We ran DFT (r2SCAN) on C16 Zr$_{2}$Ni (space group I4/mcm, No. 140) and found that its rms atomic displacement of zirconium per Cartesian direction at 0 K is 0.040 angstrom and its rms atomic displacement of nickel per Cartesian direction at 0 K is 0.045 angstrom.
When CuHfF$_{2}$ (space group P2/c, No. 13) is calculated with DFT (r2SCAN), the E$_{f}$ is -2.52 eV atom⁻¹.
When Ti$_{5}$VIr$_{4}$ (space group Pmma, No. 51) is calculated with DFT (r2SCAN), the bandgap calculated with spin–orbit coupling (SOC) is 0.00 eV.
When Al$_{2}$In$_{2}$P$_{3}$As (space group P3m1, No. 156) is calculated with DFT (r2SCAN), the calculated energy gap is 1.80 eV.